Computed values

* tetragonal SnBeAg2S4 [I-42m], n-type carriers: HSE06+SOC Seebeck coefficient at 300 K (doping 1e+18 per cm³) -312 μV/K, Seebeck coefficient at 300 K (doping 1e+19 per cm³) -135 μV/K, Seebeck coefficient at 300 K (doping 1e+20 per cm³) -40 μV/K